At the PBEsol level, monoclinic Pb6SSe2Te3 (C2/m, monoclinic) shows a conventional cell volume (24 atoms) of 727.3 Å³.